manganese(II) carbonate [P2/c] / DFT-HSE06 / free path beyond which half of the heat is carried at 300 K by the Boltzmann equation in HSE06 10.7 nm / share of the heat-carrying phonons' scattering that is by four-phonon collisions at 300 K by the Boltzmann equation in HSE06 20.2 %